First-principles data

r2SCAN, intrinsic part, bands filled at 300 K predicts that hexagonal Mg3In in P63/mmc has a spin Hall conductivity in r2SCAN with the spin along its own flow of 49 ħ/e S/cm and a spin Hall conductivity in r2SCAN of -145 ħ/e S/cm.